Simulation summary

According to GGA-PBEsol, Ru2Ni (space group P-62m) has a unit cell volume (Z = 2) of 74.73 Å³.
According to HSE06 hybrid DFT, LiCa2La3Co3Cu3 (space group C2) has a unit cell volume of 529.8 Å³, a number of formula units Z of 2 and a volume per atom of 22.07 Å³.
At the GGA-PBEsol level, Ba2AlSi3 (space group Imm2) shows a unit cell volume (12 atoms) of 301.5 Å³.
At the GGA-PBE level, YIn3N4 (space group C2/m) shows a unit cell volume of 215.8 Å³ and a number of atoms in the cell of 16.
According to r2SCAN meta-GGA, cubic Laves phase GdPt2 has a unit cell volume (24 atoms) of 452.2 Å³.
At the r2SCAN meta-GGA level, BaPtAl2 (space group R3m) shows a unit cell volume (hexagonal axes) of 306.0 Å³ and a number of formula units Z of 3.
At the r2SCAN meta-GGA level, W4GeSi7 (space group P4mm) shows a unit cell volume of 163.4 Å³ and a number of formula units Z of 1.
At the DFT-LDA level, InAl3P4 (space group Pmm2) shows a unit cell volume (8 atoms) of 169.6 Å³.
According to BLYP, wurtzite InSb (space group P63mc) has a unit cell volume (4 atoms) of 156.7 Å³.
At the PET-OMAD-S (machine-learned potential) level, TiTaNb2 (space group Fm-3m) shows a unit cell volume (16 atoms) of 275.8 Å³.
According to r2SCAN meta-GGA, BaSnS2 (space group P21/c) has a unit cell volume of 473.2 Å³ and a number of formula units Z of 4.
At the TPSS level, CdPbF6 (space group R-3) shows a unit cell volume (hexagonal axes) of 300.3 Å³ and a number of atoms in the cell of 24.
At the r2SCAN meta-GGA level, YAgCd (space group C2/m) (remark: doubtful: it relaxed to a cell whose proportions differ from the given one's by over 8%) shows a unit cell volume (12 atoms) of 276.5 Å³.
According to DFT-LDA, SrCaGaTaO6 (space group I-4) has a unit cell volume (20 atoms) of 231.7 Å³ and a volume per atom of 11.58 Å³.
At the r2SCAN meta-GGA level, InMoO3 (space group P21/m) shows a unit cell volume (Z = 4) of 319.6 Å³.
According to MS2, B1 HgTe has a unit cell volume of 215.0 Å³ and a number of atoms in the cell of 8.
At the r2SCAN meta-GGA level, Si2SnGe (space group P-4m2) shows a unit cell volume (4 atoms) of 96.80 Å³.
At the GGA-PBE level, V2TaTiC4 (space group P2/c) shows a unit cell volume of 157.6 Å³ and a number of atoms in the cell of 16.
According to GGA-PBEsol, Ti2HgBr4 (space group C2/m) has a unit cell volume (14 atoms) of 390.0 Å³ and a volume per atom of 27.85 Å³.
According to r2SCAN meta-GGA, NaAcO2 (space group R-3m) has a unit cell volume (hexagonal axes) of 405.4 Å³ and a number of formula units Z of 6.
According to HSE12s, Sc3GaC (space group P63/mmc) has a unit cell volume of 184.4 Å³, a number of formula units Z of 2 and a volume per atom of 18.44 Å³.
According to GGA-PBEsol, ScVN2 (space group I41/amd) has a unit cell volume of 154.9 Å³, a number of formula units Z of 4 and a volume per atom of 9.680 Å³.
At the r2SCAN meta-GGA level, HfSiO4 (space group P21) shows a unit cell volume of 482.5 Å³ and a number of atoms in the cell of 24.
According to r2SCAN+rVV10, Ba3CaSe4 (space group Cmmm) has a unit cell volume (16 atoms) of 536.6 Å³ and a volume per atom of 33.54 Å³.